Computed values

formula & space group & theory & result \\
\hline
ordered Ga₀.₆Al₀.₄N & I-4m2, no. 119 & HSE06 & unit cell volume (20 atoms) 219.5 Å³ \\
In₁₀PtSe₁₀ & Pbam, no. 55 & r2SCAN+rVV10 & unit-cell volume (Z = 2) 1116 Å³ \\
BiVBaO₆ & P312, no. 149 & PET-MAD-S 1.6+D3(BJ) (machine-learned potential) & cell volume (9 atoms) 139.3 Å³; volume per atom 15.48 Å³ \\
Co & Fm-3m, no. 225 & optB88-vdW & unit cell volume 43.01 Å³; number of atoms in the cell 4 \\